Calculated properties

| Crystal | Symmetry | System | Theory | Remark | Result |
|---|---|---|---|---|---|
| MnRhSe2 | Pmm2 | - | r2SCAN+rVV10 | - | shear elastic modulus 15.9 GPa; elastic modulus 41.4 GPa; Poisson ratio 0.30; density ρ 6.38 g/cm³; hydrostatic bulk modulus 33.3 GPa; elastic anisotropy index Aᵁ 2.2 |
| C18H26MgN8O10S2 | P-1 | - | r2SCAN+rVV10 shifted to the HSE06 gap | - | refractive index in the long-wavelength limit 1.72; optical dielectric constant 2.95; refractive index at 589 nm 1.75; long-wavelength refractive-index anisotropy 0.314; birefringence at 589 nm 0.348; reciprocal dispersive power 26 |
| AlB2(10-11)/InP(110) stack | - | - | r2SCAN+rVV10 | this method failed a lab check: work of separation | ideal work of separation (W_sep) 1.26 J/m2 |
| MnInCr2O6 | P1 | at 600 K | r2SCAN+U | - | phonon frequency below which 50% of the heat is carried 70 cm-1; phonon frequency below which 90% of the heat is carried 245 cm-1 |
| Lu3HfPd4 | Cm | +1.6% strain along the [001] axis, no transverse cell relaxation | PET-OMat-S (machine-learned potential) | without LO-TO splitting | maximum zone-center phonon frequency (no LO-TO splitting) 147 cm-1 |
| Pb4TeF6 | R-3m | - | HSE06 | - | calculated energy band gap 2.41 eV |
| Ga7Al | Fm-3m | - | r2SCAN | - | principal EFG component V_zz at the Al site 0.00 ×10²¹ V/m² |
| Ca2Pt3ZnSi4 | P-4m2 | - | r2SCAN | - | spectral width of the indefinite-permittivity range 0.00 eV; ⟨ε_2^inter⟩ (800–2500 nm) 30 |
| SrCa2LaPd | P4/mmm | - | r2SCAN | - | resistivity–mean free path product along the worst axis 40.8 ×10⁻¹⁶ Ω m² |
| Mg2FeRuP2 | Ibam | - | r2SCAN | - | V/N 14.9 Å3/atom |
| Sc3Sb2S | P-3m1 | - | AM05 | - | near-Fermi-level density of states (DOS, window half-width ≈ 0.4 eV) 0.372 states/eV per atom |
| I41md NbAs(001) on Pbca ZnSb(100) | - | - | r2SCAN+rVV10 | - | minimum distance across the interface d_min 2.69 angstrom |
| CeNdO2Cl2 | P4mm | - | r2SCAN+U | - | V/N 18.9 Å3/atom |
| UAuSb2 | P4/nmm | In substituting for Sb (8-fold site), 1 in 16 | PBEsol+D3(BJ)-ATM | - | near-Fermi-level density of states (DOS, window half-width ≈ 0.4 eV) 1.684 states/eV per atom; electron spin polarization in an energy window around E_F 1.35 %; cell spin magnetic moment 0.538 μ_B; largest atomic spin magnetic moment 2.153 μ_B |
| YAgSe2 | P-3m1 | - | PET-OMat-S+D3(BJ) (machine-learned potential) | - | lowest q = 0 optical phonon frequency ν_opt (minus sign if imaginary) 53.52 cm-1 |
| YRu4Pb6 | I-42m | in the YRu4Sn6 lattice | r2SCAN | - | near-Fermi-level density of states (DOS, window half-width ≈ 0.4 eV) 0.594 states/eV per atom |
| Sc4IrBi | P2_1/m | - | r2SCAN | - | principal EFG component V_zz at the Bi site 36.6 ×10²¹ V/m²; quadrupole asymmetry parameter for bismuth 0.05; magnitude of C_Q(Bi) 373 MHz; highest zero-field quadrupole resonance frequency of the Bi nuclei 62.2 MHz |
| Sr2LaRu3O9 | P-3m1 | - | MACE-MPA-0 (machine-learned potential) | - | V/N 12.7 Å3/atom |
| YMoO3 | Pnma | - | r2SCAN+U shifted to the HSE06 gap | - | refractive index n along [100] at λ = 589 nm 2.40; b-axis refractive index at 589 nm 2.29; n_c(589 nm) 2.37 |
| C10H8N2O4S | P-1 | - | HSE06 | - | calculated min. direct gap 2.95 eV; calculated band gap in the presence of spin-orbit coupling 2.86 eV |
| Ti9Zn2Al | P4/mmm | - | r2SCAN | - | absorption cross section per unit volume of a small sphere in water from 400 to 700 nm 15 μm²/μm³; absorption cross section per unit volume of a small sphere in water from 700 to 1350 nm 4.6 μm²/μm³ |
| MgYPd4Sn2 | R-3m | - | HISS | - | calculated energy band gap 0.00 eV |
| Na2LiUS4 | P2/m | - | r2SCAN | - | uranium 6d occupation number per atom 2.7; uranium 5f occupation number per atom 2.8; occupied U 5f band centre relative to the VBM -0.84 eV; sulfur 3p occupation number per atom 4.7; occupied S 3p band centre relative to the VBM -1.83 eV |
| NiW2O7 | C2/c | - | r2SCAN+U+rVV10 | - | density ρ 8.00 g/cm³; energy above the convex hull of competing phases 27 meV atom⁻¹ |